{"compound": "CaSi2", "space_group": "I41/amd", "method": "r²SCAN", "bulk modulus B [GPa]": 66}
{"compound": "Pt2Ag3Au3", "space_group": "No. 69", "method": "SG4", "average volume per atom [Å^3/atom]": 16.2}
{"compound": "Mn2IrCo2PdAl2", "space_group": "P4mm", "method": "GGA-PBEsol", "density of states within about 0.4 eV of the Fermi energy [states/eV per atom]": 0.538, "degree of spin polarisation around EF [%]": 48.39, "largest atomic spin magnetic moment [μB]": 3.311, "ΔE relative to the P-4m2 configuration [meV/atom]": 48.64}
{"compound": "monoclinic ZnSiO3 pyroxene", "system": "at 300 K", "method": "r²SCAN", "percentage ratio of third-order to harmonic forces under classical thermal sampling": 14, "4ph percentage of the scattering rate of heat-carrying modes": 19, "wave-like tunneling share of κL in percent": 18}
{"compound": "Co2TiGa", "space_group": "Fm-3m", "method": "r²SCAN", "L* (CIELAB colour)": 76, "color coordinate a*": 0.00, "color parameter b*": -3, "chroma (C*ab)": 3}
{"compound": "Ba2SrAg2", "space_group": "P4/mbm", "method": "r²SCAN", "imaginary part of the dielectric constant due to interband transitions at 0.5 eV": 57, "imaginary part of the dielectric constant due to interband transitions at 0.75 eV": 45, "imaginary part of the dielectric constant due to interband transitions at 1 eV": 36, "imaginary part of the dielectric constant due to interband transitions at 1.25 eV": 22, "imaginary part of the dielectric constant due to interband transitions at 1.5 eV": 15, "imaginary part of the dielectric constant due to interband transitions at 2 eV": 7.2}
{"compound": "Cs5AuPoO2", "space_group": "No. 123", "method": "r2SCAN+rVV10", "n(O 2p) per atom summed over filled states": 5.3, "occupied O 2p band centre relative to the VBM [eV]": -1.83}
{"compound": "HfW4O12", "space_group": "P-1", "method": "HSE", "maximum magnetic moment on an individual atom [μB]": 0.32, "saturation magnetisation μ_0M_s [T]": 0.00}
{"compound": "YPt5Pd2", "space_group": "Pbam", "system": "Li substituting for Pd, 1 in 8", "method": "r²SCAN", "a-axis length [Å]": 5.645, "unit cell dimension b [Å]": 11.48, "lattice parameter c [Å]": 3.989, "⟨d⟩ from the doped site to its 12 NNs [Å]": 2.827, "per-atom volume change ΔV/V0 [%]": -0.354}
{"compound": "Heusler LuNi2Sn(100) slab", "space_group": "No. 225", "system": "terminated by LuSn over 2 Ni", "method": "r²SCAN", "work function φ [eV]": 3.47}
{"compound": "C10H8N12O2Zn2", "space_group": "C2/c", "method": "HSE", "theoretical band-gap energy [eV]": 3.70}
{"compound": "BaMn2AsP", "space_group": "No. 107", "method": "r²SCAN", "density of states effective mass for electrons [m_e]": 0.62, "effective density of states in the conduction band at 300 K [cm^-3]": 1.2e+19, "CB1–CB2 separation within the CBM spin channel [eV]": 0.12, "effective mass of holes [m_e]": 1.1, "hole density-of-states effective mass [m_e]": 1.9, "NV (300 K) [cm^-3]": 6.3e+19}